Calculations on Sr2Au2PAs in P-6m2, hexagonal with PBEsol yield a unit cell volume of 139.6 Å³, a number of formula units Z of 1 and a volume per atom of 23.26 Å³.

Calculations on TiTaCSi in R3m with MACE-MPA-0 (machine-learned potential) yield a unit cell volume (hexagonal axes, 12 atoms) of 162.4 Å³.